- monoclinic Y6GaTe3Se2 (#12), temperature: 300, mass of: Se, mass: 300.0: Boltzmann equation in r2SCAN+rVV10, with Se's mass set to 300 mean relative phonon linewidth at 300 K (BTE, r2SCAN, one element's mass changed) 0.75 %, relative coherence contribution to the lattice thermal conductivity at 300 K (BTE, r2SCAN, one element's mass changed) 3.46 %, relative weight of four-phonon processes in the scattering of heat-conducting phonons at 300 K after changing the mass of one atomic species (r2SCAN Boltzmann transport) 7.5 %, phonon MFP at 50% κ_L accumulation at 300 K from the r2SCAN BTE with the atomic mass of one element modified 58.5 nm